First-principles data

With r2SCAN meta-GGA, we obtain for the (110) surface of Al2(CN2)3 (C2/m) a surface formation energy of 0.5 J/m2.

With r2SCAN meta-GGA, we obtain for the (101) surface of YCuOTe (P4/nmm) (ending in Te over CuO) a surface formation energy of 0.7 J/m2.

Calculations on a (010)-oriented surface of MoYN3 (P21/m, monoclinic) (d_slab = 7.3 Å) with DFT (PBEsol) yield a surface formation energy of 1.2 J/m2.

With r2SCAN meta-GGA, we obtain for a (231)-oriented surface of W4YC4 (I4/m, tetragonal) a surface formation energy of 2.3 J/m2.